{"compound": "ordered Mg0.5Zn0.5Se", "space_group": "Pmc21", "system": "Mg_i, in the growth that favours it most", "method": "r2SCAN+rVV10 with HSE06 band edges", "remark": "further charges may be stable", "defect formation energy E^f for a mid-gap Fermi level [eV]": 1.34}
{"compound": "CuLa3SiSe7", "space_group": "P63", "system": "Cu_La, in the growth that favours it most", "method": "r2SCAN+rVV10 with HSE06 band edges", "defect formation energy E^f for a mid-gap Fermi level [eV]": 1.09}
{"compound": "cubic Sc2O3", "space_group": "Ia-3", "system": "As_O, in the growth that favours it most", "method": "r2SCAN with HSE06 band edges", "remark": "further charges may be stable", "defect formation energy E^f for a mid-gap Fermi level [eV]": 4.08}
{"compound": "AlCd2AgTe4", "space_group": "I-42m", "system": "H_i, in the growth that favours it most", "method": "r2SCAN+rVV10 with HSE06 band edges", "defect formation energy E^f for a mid-gap Fermi level [eV]": 1.87}
{"compound": "antifluorite K2Te", "system": "Na_K, in the growth that favours it most", "method": "r2SCAN+rVV10 with HSE06 band edges", "defect formation energy E^f for a mid-gap Fermi level [eV]": 0.29}
{"compound": "SnCdF6", "space_group": "R-3", "system": "Cd_i, in the growth that favours it most", "method": "r2SCAN with HSE06 band edges", "remark": "further charges may be stable", "defect formation energy E^f for a mid-gap Fermi level [eV]": -1.60}
{"compound": "double perovskite DyBa2SbO6", "system": "Zr_Dy, in the growth that favours it most", "method": "r2SCAN with HSE06 band edges", "defect formation energy E^f for a mid-gap Fermi level [eV]": -0.29}
{"compound": "Rb2In2(Te4O10)(TeO3)2", "space_group": "P-1", "system": "O vacancy, site 2i at 0.27 0.89 0.15, in the growth that favours it most", "method": "r2SCAN with HSE06 band edges", "remark": "further charges may be stable", "defect formation energy E^f for a mid-gap Fermi level [eV]": 1.50}
{"compound": "TeO2", "space_group": "C2/c", "system": "Cl_O, in the growth that favours it most", "method": "r2SCAN+rVV10 with HSE06 band edges", "remark": "further charges may be stable", "defect formation energy E^f for a mid-gap Fermi level [eV]": 1.88}
{"compound": "BaZr(BO3)2", "space_group": "R-3", "system": "O vacancy, in the growth that favours it most", "method": "r2SCAN with HSE06 band edges", "remark": "further charges may be stable", "defect formation energy E^f for a mid-gap Fermi level [eV]": 1.43}
{"compound": "ε-MoO3", "system": "Ta_Mo, in equilibrium with the phases into which the crystal would decompose", "method": "r2SCAN+rVV10 with HSE06 band edges", "remark": "further charges may be stable", "defect formation energy E^f for a mid-gap Fermi level [eV]": 2.01}
{"compound": "DyPSe3S", "space_group": "P-1", "system": "Mg_Dy, in the growth that favours it most", "method": "r2SCAN+rVV10 with HSE06 band edges", "remark": "further charges may be stable", "defect formation energy E^f for a mid-gap Fermi level [eV]": 0.89}
{"compound": "Zr2ON2", "space_group": "P1", "system": "interstitial H, in the growth that favours it most", "method": "r2SCAN with HSE06 band edges", "defect formation energy E^f for a mid-gap Fermi level [eV]": 0.43}
{"compound": "ordered Cd0.8Zn0.2Se", "space_group": "R3m", "system": "Se_Cd, site 3a at 0 0 0.4, in the growth that favours it most", "method": "r2SCAN+rVV10 with HSE06 band edges", "defect formation energy E^f for a mid-gap Fermi level [eV]": 1.48}
{"compound": "Cu2CdGeSe2S2", "space_group": "Fmm2", "system": "F on S's site, in the growth that favours it most", "method": "r2SCAN with HSE06 band edges", "defect formation energy E^f for a mid-gap Fermi level [eV]": 1.15}
{"compound": "bismuthinite (Bi2S3)", "system": "Pb_Bi, site 4c at 0.01 0.25 0.17, in the growth that favours it most", "method": "r2SCAN+rVV10 with HSE06 band edges", "remark": "further charges may be stable", "defect formation energy E^f for a mid-gap Fermi level [eV]": 0.29}
{"compound": "ScAcF6", "space_group": "R-3", "system": "F_i, in the growth that favours it most", "method": "r2SCAN with HSE06 band edges", "defect formation energy E^f for a mid-gap Fermi level [eV]": -0.81}
{"compound": "TaI2Cl2", "space_group": "Immm", "system": "V_Cl, in equilibrium with the phases into which the crystal would decompose", "method": "r2SCAN+rVV10 with HSE06 band edges", "defect formation energy E^f for a mid-gap Fermi level [eV]": 0.92}
{"compound": "AlAgO2", "space_group": "P63/mmc", "system": "F_O, in equilibrium with the phases into which the crystal would decompose", "method": "r2SCAN with HSE06 band edges", "remark": "further charges may be stable", "defect formation energy E^f for a mid-gap Fermi level [eV]": 1.31}
{"compound": "ordered Zr0.75Ti0.25O2", "space_group": "I-42m", "system": "Ti_Zr, site 4d at 0 0.5 0.25, in the growth that favours it most", "method": "r2SCAN with HSE06 band edges", "remark": "further charges may be stable", "defect formation energy E^f for a mid-gap Fermi level [eV]": 0.32}
{"compound": "zinc-blende ZnSe", "space_group": "F-43m", "system": "Ru on Zn's site, in the growth that favours it most", "method": "r2SCAN with HSE06 band edges", "defect formation energy E^f for a mid-gap Fermi level [eV]": 2.48}
{"compound": "SnMg4Se6", "space_group": "Cc", "system": "H_i, in the growth that favours it most", "method": "r2SCAN+rVV10 with HSE06 band edges", "defect formation energy E^f for a mid-gap Fermi level [eV]": 1.28}
{"compound": "M-type TaLuO4", "system": "H_i, in the growth that favours it most", "method": "r2SCAN with HSE06 band edges", "defect formation energy E^f for a mid-gap Fermi level [eV]": 1.03}
{"compound": "ZnMg2Te3", "space_group": "Cc", "system": "Fe_Mg, site 4a at 0 0.08 0, in the growth that favours it most", "method": "r2SCAN+rVV10 with HSE06 band edges", "remark": "further charges may be stable", "defect formation energy E^f for a mid-gap Fermi level [eV]": 0.51}
{"compound": "InScTe3", "space_group": "Cmc21", "system": "Pm_In, in the growth that favours it most", "method": "r2SCAN+rVV10 with HSE06 band edges", "defect formation energy E^f for a mid-gap Fermi level [eV]": 1.09}
{"compound": "SnZn2SiN4", "space_group": "Pmn21", "system": "Zn_Sn, in equilibrium with the phases into which the crystal would decompose", "method": "r2SCAN with HSE06 band edges", "remark": "further charges may be stable", "defect formation energy E^f for a mid-gap Fermi level [eV]": 2.21}
{"compound": "SiS2", "space_group": "P21/c", "system": "S on Si's site, in the growth that favours it most", "method": "r2SCAN+rVV10 with HSE06 band edges", "defect formation energy E^f for a mid-gap Fermi level [eV]": 2.07}
{"compound": "defect chalcopyrite ZnGa2Se4", "space_group": "I-4", "system": "Zn vacancy, in the growth that favours it most", "method": "r2SCAN with HSE06 band edges", "defect formation energy E^f for a mid-gap Fermi level [eV]": 0.75}
{"compound": "GaZn3AgS5", "space_group": "P1", "system": "N_S, site 1a at 0.14 0.52 0.61, in the growth that favours it most", "method": "r2SCAN with HSE06 band edges", "remark": "further charges may be stable", "defect formation energy E^f for a mid-gap Fermi level [eV]": 2.29}
{"compound": "Ca3B2O6", "space_group": "R-3c", "system": "Be_B, in the growth that favours it most", "method": "r2SCAN with HSE06 band edges", "remark": "further charges may be stable", "defect formation energy E^f for a mid-gap Fermi level [eV]": -0.32}
{"compound": "cubic ZrOS", "system": "Cl_O, in the growth that favours it most", "method": "r2SCAN with HSE06 band edges", "defect formation energy E^f for a mid-gap Fermi level [eV]": 1.46}
{"compound": "anatase TiO2", "space_group": "I41/amd", "system": "interstitial Ag, in the growth that favours it most", "method": "r2SCAN with HSE06 band edges", "remark": "further charges may be stable", "defect formation energy E^f for a mid-gap Fermi level [eV]": 1.84}